Calculated properties

crystal & symmetry & method & result \\
\hline
Pb2Bi2Se2S3 & #164 & r2SCAN shifted to the HSE06 gap + SOC & computed onset above band gap 0.19 eV; onset of direct absorption at 10 per μm 1.34 eV; direct absorption at 589 nm 32 per μm; efficiency of an ideal solar cell 0.5 μm thick by direct absorption 6.0 % \\
Ba2GaGeP & #11 & r2SCAN+rVV10 shifted to the HSE06 gap & computed onset above band gap 0.40 eV; onset of direct absorption at 10 per μm 0.97 eV; direct absorption at 589 nm 29 per μm; efficiency of an ideal solar cell 0.5 μm thick by direct absorption 6.5 % \\
WTe2 & #187 & r2SCAN+rVV10 shifted to the HSE06 gap & computed onset above band gap 0.00 eV; efficiency of an ideal solar cell 0.5 μm thick by direct absorption 32.6 % \\
6H-perovskite Ba3GdRu2O9 & - & r2SCAN shifted to the HSE06 gap & computed onset above band gap 0.17 eV; onset of direct absorption at 10 per μm 1.89 eV; direct absorption at 589 nm 6.7 per μm; efficiency of an ideal solar cell 0.5 μm thick by direct absorption 25.4 % \\